Crystal  Symmetry  Functional  Free f ion's effective moment at 300 K [μB]
UNBr  P4/nmm  the free ion's multiplets  3.7
YbRhIn4 intermetallic  Pmma  the free ion's multiplets  0.00
GdLuFe4  R-3m  the free ion's multiplets  7.9
PbFCl-type PrOCl  P4/nmm  the free ion's multiplets  3.6